DFT results

With DFT (PBEsol), we obtain for In4As3PS4 [Cm] a unit-cell volume of 504.8 Å³ and a number of atoms in the cell of 24.